Calculated properties

When Al4BaCaSe4Te4 in C222, No. 21 is calculated with DFT-PBEsol (remark: doubtful: the cell and its end members may not have kept one structure), the excess enthalpy over a mechanical mixture of Cccm BaAl2Se2Te2 and Cccm CaAl2Se2Te2 is 1.953 meV/atom.